r²SCAN predicts that the Y-Rh-Ag-Al compound Y2RhAgAl4 (space group Amm2) has a unit cell volume of 307.5 Å³ and a number of formula units Z of 2. HSE06 predicts that Ga4AsBi3 (space group P-43m) has a unit cell volume (8 atoms) of 236.6 Å³ and a volume per atom of 29.57 Å³. optB86b-vdW predicts that 2H-stannic sulfide (space group P-3m1) has a unit cell volume (Z = 1) of 68.97 Å³ and a volume per atom of 22.99 Å³. r²SCAN predicts that pentabismuth heptaoxide nitrate (Bi5O7(NO3)) (space group P21/c) has a volume of the unit cell of 1066 Å³, a number of formula units Z of 4 and a volume per atom of 16.65 Å³. rev-vdW-DF2 gives WTiSeTe3 (space group P3m1) a unit-cell volume of 150.3 Å³, a number of atoms in the cell of 6 and a volume per atom of 25.05 Å³. rev-vdW-DF2 predicts that titanium(IV) selenide (TiSe2) (space group R-3m) has a unit cell volume (hexagonal axes, 9 atoms) of 200.4 Å³ and a volume per atom of 22.27 Å³. r²SCAN+rVV10 predicts that the rubidium potassium gold antimonide RbKAuSb (space group Pmmn) has a unit cell volume of 555.4 Å³ and a number of formula units Z of 4. r²SCAN predicts that tetragonal CePdAl3 has a unit cell volume (Z = 2) of 194.8 Å³. PBEsol predicts that the Pd-Cu compound Pd4Cu (space group I4/mmm) has a conventional cell volume of 139.4 Å³ and a number of formula units Z of 2. r²SCAN+U predicts that the iron oxide Fe8O11 (space group C2) has a unit-cell volume (Z = 2) of 448.8 Å³ and a volume per atom of 11.81 Å³. HSE06 predicts that Al5As3Sb2 (space group R3m) has a unit cell volume (hexagonal axes) of 762.4 Å³ and a number of atoms in the cell of 30. HSE06 predicts that Hf2CSb (space group P63/mmc) has a cell volume of 138.3 Å³ and a number of formula units Z of 2. r²SCAN+rVV10 predicts that K2Ge2O3 (space group I213) has a volume of the conventional unit cell of 502.3 Å³ and a number of atoms in the cell of 28. PBEsol gives hexagonal trinickel nitride a unit cell volume (Z = 2) of 76.03 Å³. r²SCAN gives the lithium ruthenium oxide LiRuO2 (space group Pnnm) a cell volume V (Z = 2) of 69.44 Å³. HSE12s gives the Ta-Ir compound TaIr (space group Cmmm) a unit cell volume (Z = 4) of 126.4 Å³ and a volume per atom of 15.80 Å³.